Calculations on Fd-3m Ti2C(100) on I-42d AgInS2(101) with r2SCAN+rVV10 with HSE06 band edges (remark: this method failed a lab check: a barrier's change between two metals on one substrate) yield an n-type SBH of 0.626 eV and a p-type SBH of 0.827 eV.
With mTASK, we obtain for CsZnP (P-6m2) (-2.4% uniaxial strain along [1-100]) (remark: doubtful) a harmonic mean of the directional hole effective masses of 0.276 m0.
With r2SCAN+rVV10, we obtain for RbRuS2 (C2/c) an energy separation to the next valence band of the same spin of 0.27 eV.
With hybrid DFT (HSE06), we obtain for Cu2 Ni1 Si1 (Fmmm) a near-Fermi-level density of states (DOS, window half-width ≈ 0.4 eV) of 0.247 states/eV per atom.
Calculations on Ir2 Mg1 Rh1 Sc4 (R-3m) with DFT (r2SCAN) (remark: metallic, and in good metals electrons carry most of the heat) yield a K/μ of 2.21, a longitudinal speed of sound of 5.07 km s⁻¹, a shear-wave speed cs of 2.69 km s⁻¹, a vm of 3.01 km s⁻¹, a ΘD of 346 K and a lower limit of lattice thermal conductivity of 0.86 W/(m·K).
Calculations on Mo2 Rh3 Zn1 (P4/mmm) with DFT (r2SCAN) yield an unscreened plasma frequency of 6.35 eV, a vF,rms of 6.27 ×10⁵ m/s, a ρ·λ of 7.91 ×10⁻¹⁶ Ω m², a ħω_p,min of 5.69 eV, a maximum Drude plasma frequency of 6.66 eV and a product of resistivity and electron mean free path along the most favourable axis of 7.24 ×10⁻¹⁶ Ω m².
Calculations on Sr2NiAgSn4 (Amm2) with DFT (r2SCAN) yield a minimum nickel–tin bond distance d_min of 2.53 Å, a minimum silver–tin bond distance d_min of 2.69 Å, a minimum strontium–tin bond distance d_min of 3.44 Å and a minimum strontium–silver bond distance d_min of 3.47 Å.
Calculations on F6 K1 Sr1 Zn1 (Imma) with DFT (r2SCAN) yield a highest spin moment in any atom-centred sphere of 0.28 Bohr magnetons, an avg. spin splitting (VBM − 1 eV to VBM) of 0.009 eV, an average spin splitting in the lowest 1 eV of unoccupied states of 0.007 eV and a ΔE (lowest non-altermagnetic order minus lowest altermagnetic order) of 0.7 meV per magnetic atom.
With HSE06 with spin–orbit coupling, we obtain for free holes in Ni1 Sn1 Th1 (F-43m) a maximum S²σ/τ at 300 K for abs(S) ≥ 100 μV/K of 6.7 ×10¹⁰ W/(m K² s) and a maximum S²σ/τ at 600 K for abs(S) ≥ 100 μV/K of 29 ×10¹⁰ W/(m K² s).
Calculations on Ga3 Mg1 Zn2 (Cmmm) with DFT (r2SCAN) yield a Re(ε) at 633 nm of -39 and an ε2 at 633 nm of 29.
With r2SCAN+rVV10, we obtain for the PbBrF(001)/Si(100) interface a shortest film–substrate distance of 2.47 Å and an interface dipole barrier of -0.0678 eV.
Calculations on Cu1 K1 Se2 Te2 (P212121) with DFT (r2SCAN) yield an enthalpy of formation of -0.45 eV/atom.
With DFT (r2SCAN), we obtain for Pt1 Si2 Zr1 (R-3m) a bulk resistivity at room temperature of 21.6 μΩ cm.
With MS-PBEl, we obtain for Mg1 O6 Si1 Y2 (I4/m) (remark: doubtful) a harmonic mean of the directional hole effective masses of 2.413 m0.
With r2SCAN+rVV10, we obtain for Pd1 S4 Sn1 (C2/m) an energy above the ground-state hull of 37 meV/atom, an atomisation energy per atom of 3.76 eV/atom, a calculated density of 4.74 g cm⁻³ and a ΔEf with SOC of -0.393 eV/atom.
Calculations on InAl4PSb4 (R3m) with MS-PBEl (remark: doubtful: the gap is so narrow that the bands may be crossed or inverted) yield a calculated band gap of 0.09 eV.
Calculations on Mo1 P1 (P63/mmc) with PET-OMat-S (machine-learned potential) yield a min. optical phonon freq. at Γ (imag. as negative) of 117.0 cm⁻¹.
With PET-MAD-S 1.6 (machine-learned potential), we obtain for Ag1 In1 Te2 (R3m) a min. optical phonon freq. at Γ (imag. as negative) of 27.55 cm⁻¹.
With DFT (r2SCAN), we obtain for La4 N2 S1 Se2 (C2/m) (remark: without LO-TO splitting) an ω_max(Γ) of 565 cm⁻¹.
Calculations on Ag1 S1 Sc2 (Cmcm) with DFT (r2SCAN) yield a single-crystal elastic constant C44 of 49.8 GPa and a single-crystal elastic constant C55 of 63.1 GPa.
Calculations on Eu1 O4 Sb1 (P21/c) (temp. 300 K) with DFT (r2SCAN) yield a κph ∥ a of 3.7 W/(m·K), a b-direction phonon thermal conductivity kph of 6.4 W/(m·K) and a lattice thermal conductivity along the c axis of 6.7 W/(m·K).
Calculations on Al2 O4 Zn1 (P-42m) (keeping the CdAl2O4 lattice) with MACE-MPA-0 (machine-learned potential) yield a C44 of 43.40 GPa and a ν_VRH of 0.238.
Calculations on Fm-3m Rb2PtCl6(110) on Pmn21 Ag3PS4(100) with r2SCAN+rVV10 yield an interface separation energy of 0.26 J m⁻², a shortest film–substrate distance of 2.65 Å and an interface dipole barrier of -0.21 eV.
With DFT (r2SCAN), we obtain for Co4 Fe1 Ge1 (C2/m) an average volume per atom of 11.5 Å^3/atom.